Calculated properties

At the r²SCAN+rVV10 level, InICl2 (No. 2) shows an in-plane electron effective mass of 1.7 mₑ, an electron effective mass for density of states calculations of 3.5 mₑ, a Nc at 300 K of 1.6e+20 cm⁻³, an energy difference between the first and second conduction bands of 0.49 eV, a valence-band hole effective mass of 2.2 mₑ and an in-plane hole effective mass of 4.2 mₑ.
At the DFT-r2SCAN level, Tb7Cu3Te12 (No. 157) shows a volumetric mass density of 6.71 g/cm3 and an energy above the convex hull of competing phases of 34 meV/atom.
According to r²SCAN+SOC, MnRhTiS4 (No. 8) has a Ti orbital moment for magnetization along the b axis of 0.004 Bohr magnetons.
According to HISS, C15 TaV2 ([110] axis strained uniaxially by -3%) has a lowest optical-branch frequency at the BZ center (negative for an imaginary mode) of 111.8 cm^-1.
At the DFT-r2SCAN level, MgB2C2 (No. 64) (at 300 kelvin) shows a frequency ω at which the normalized cumulative κL of 100 nm grains reaches 50% of 419 cm^-1 and a frequency ω at which the normalized cumulative κL of 100 nm grains reaches 90% of 820 cm^-1.
At the DFT-r2SCAN level, Zn2(PO4)F (No. 15) shows a bulk modulus divided by modulus of rigidity of 2.78, a longitudinal elastic wave velocity (vl) of 6.53 km/s, a vt of 3.22 km/s, an average acoustic velocity of 3.61 km/s, a T_Debye of 484 K and an amorphous limit of the lattice thermal conductivity of 1.5 W/mK.
According to DFT-r2SCAN, ordered CaMg0.25Zn0.75 (No. 166) has an optical dielectric constant (real part, 633 nm) of -3.6 and an imaginary part of the dielectric function at 633 nm of 12.
At the DFT-r2SCAN level, Ti2CoNiPt2Al2 (No. 115) shows a net magnetization of 0.00 Bohr magnetons per atom.
According to DFT-r2SCAN, RbSnSb (No. 186) has a cell volume per atom of 39.2 Å^3/atom.
According to DFT-r2SCAN, UPu2N4 (No. 55) has a calculated fundamental gap including spin–orbit effects of 0.00 eV.
At the vdW-DF2 level, ordered Hf0.75Ti0.25Zn (No. 229) shows a N(E) within ~0.4 eV of EF of 0.554 states/eV per atom.
According to HSE06+SOC, holes in Sr3In4Pb (No. 63) has a maximum S²σ/τ at 300 K of 1.1 ×10¹⁰ W/(m K² s), a maximum S²σ/τ at 600 K of 2.6 ×10¹⁰ W/(m K² s) and a maximum S²σ/τ at 900 K of 3.9 ×10¹⁰ W/(m K² s).
At the DFT-r2SCAN level, Sc3Cu4Si4 (Immm) shows a resistivity ρa at T = 300 K of 12 μΩ-cm, a b-axis resistivity at 300 K of 16 μΩ-cm and a ρc(300 K) of 29 μΩ-cm.
According to DD-RSH-CAM, an O vacancy in CaGa4O7 (No. 15) (remark: further charges may be stable) has a (2+/0) charge transition level above the VBM of 4.37 eV and a (2+/0) charge transition level below the CBM of 2.15 eV.
According to r²SCAN+U, Y3Ga3Cr2O12 (Ia-3d) (at 600 K) has a median mean free path of heat-carrying phonons of 48 nm, a median heat-carrier speed of 3.8 km/s and a κ-weighted median phonon relaxation time of 12 ps.
According to DFT-PBEsol, CdHgZn2S4 (No. 111) (sheared by +1.8% between the [110] and [001] axes) has an E(ε) − E(0) of 0.747 meV/atom and a tangential stress of 0.606 GPa.
According to DFT-HSE06, K3Nb3Si2O13 (No. 190) has an electronic dielectric constant of 3.87, a n of 1.97, a Δn of 0.171, a sub-gap reflectivity R of 0.106 and an electronic polarizability volume of 32.9 Å³ per formula unit.
According to DFT-HSE06, Ti2Fe3P2 (No. 160) (same cell size and shape as Ti2Ru3P2) has a lowest optical-branch frequency at the BZ center (negative for an imaginary mode) of 157.1 cm^-1.
At the DFT-r2SCAN level, Sc3Ni6Zn2 (No. 229) shows a shear modulus G of 63.2 GPa, a Young's modulus (Y) of 162 GPa, a Poisson coefficient of 0.28, a volumetric mass density of 6.59 g/cm3, an incompressibility K of 124 GPa and an AU of 0.48.
At the DFT-r2SCAN level, the Cu2BeSiSe4(001) surface (No. 121) (half a plane of Cu termination above 2 Se) shows a calculated forbidden gap width at the crystal surface of 1.00 eV.
According to HSE06+SOC, CaAl2Ge2 (No. 164) has an undoped Seebeck coefficient at 300 K in the density-of-states scattering model of -16 uV/K, an undoped Seebeck coefficient at 600 K in the density-of-states scattering model of -23 uV/K and an undoped Seebeck coefficient at 900 K in the density-of-states scattering model of -32 uV/K.
According to r²SCAN+rVV10, P4/nmm BiOF(001) on Fm-3m BaSe(100) has a work of separation per unit area of 0.488 J m⁻², a d_min (film–substrate) of 2.66 Å and an interface dipole barrier of 0.106 eV.
According to r²SCAN+rVV10, GdPaTe4 (No. 44) has a principal EFG component Vzz at the Gd site of 4.70 ×10²¹ V/m², an EFG asymmetry parameter η at the Gd site of 0.77, an absolute value of eQV_zz/h at the gadolinium nucleus of 144 MHz and a highest zero-field quadrupole resonance frequency of the Gd nuclei of 78.9 MHz.
At the DFT-HSE06 level, LiCd2AlTe4 (I-4) shows a calculated minimum vertical gap between the valence and conduction bands of 2.37 eV, a calculated fundamental gap including spin–orbit effects of 2.08 eV and a calculated smallest same-k valence-to-conduction gap with SOC of 2.08 eV.
At the PBEsol+DMFT at 600 K with a fixed double counting level, TiMnRuAl (No. 216) (double counting: fixed, bands: pbesol, kelvin: 600) shows a DMFT magnetic-ion character of the band-edge states (lesser of the two edge values, 0 if there is no gap or a broad band defines it) of 0.00 %.
According to DFT-r2SCAN, LiUAsO (No. 129) has a cohesive energy per atom of 5.13 eV atom⁻¹, a volumetric mass density of 8.39 g/cm3 and a formation energy E_f calculated with spin–orbit coupling (SOC) of -1.969 eV atom⁻¹.
According to DFT-HSE06, Cu2Ti3O8 (No. 12) has a size of the largest magnetic moment inside any copper atomic sphere of 0.76 Bohr magnetons.
According to DFT-r2SCAN, Hf6PtSb2 (No. 189) has a lightness (L*) of 78, a CIE 1976 a* coordinate of 1, a b* (CIELAB color) of 3 and a chroma C* of 4.
According to DFT-r2SCAN, Au2CdPbS2Se2 (Fmm2) (on the lattice of Ag2CdPbS2Se2) (remark: without LO-TO splitting) has a highest optical phonon frequency at Γ of 302 cm^-1.
According to DFT-HSE06, a substitutional Mg impurity at the Y site in BaY2Te4 (No. 62) (Wyckoff site 4c, atomic coordinates 0.06, 0.25, 0.39) has a (0/1-) charge transition level above the VBM of 0.03 eV and a (0/1-) charge transition level below the CBM of 1.38 eV.
At the DFT-r2SCAN level, SrCaPdAg (No. 38) shows a C44 of 17.8 GPa, a C55 of 24.4 GPa and a C66 of 24.8 GPa.
According to DFT-r2SCAN, YbB2C (No. 135) has a bulk modulus of 164 GPa.